DFT results

Task: estimate the r2SCAN result for LaAg$_{2}$SnSi in I4mm.
Answer: V$_{zz}$(Sn) 6.60 ×10²¹ V/m², quadrupole asymmetry parameter for tin 0.00, V$_{zz}$(Si) 2.49 ×10²¹ V/m² and quadrupole asymmetry parameter for silicon 0.00

Q: What does r2SCAN give for Ca$_{2}$V$_{2}$O$_{7}$(O$_{2}$) in C2/c?
A: The V$_{zz}$(Ca) is 3.57 ×10²¹ V/m², the quadrupole asymmetry parameter for calcium is 0.65, the size of the Ca NMR quadrupolar coupling C$_{Q}$ is 3.52 MHz, the Ca NQR frequency ν$_{NQR}$ (highest line) is 0.722 MHz, the V$_{zz}$(V) is 2.96 ×10²¹ V/m² and the quadrupole asymmetry parameter for vanadium is 0.12.

Task: estimate the r2SCAN+rVV10 result for C4H12F3FeN2O4S in P-1.
Answer: V$_{zz}$(S) 3.26 ×10²¹ V/m², quadrupole asymmetry parameter for sulfur 0.95, size of the S NMR quadrupolar coupling C$_{Q}$ 5.47 MHz and S NQR frequency ν$_{NQR}$ (highest line) 3.12 MHz

Task: estimate the r2SCAN+U result for SrMgNi(PO$_{4}$)$_{2}$ in P-1.
Answer: V$_{zz}$(Sr) 6.80 ×10²¹ V/m², quadrupole asymmetry parameter for strontium 0.93, size of the Sr NMR quadrupolar coupling C$_{Q}$ 50.2 MHz, Sr NQR frequency ν$_{NQR}$ (highest line) 7.75 MHz, V$_{zz}$(Mg) -1.92 ×10²¹ V/m² and quadrupole asymmetry parameter for magnesium 0.64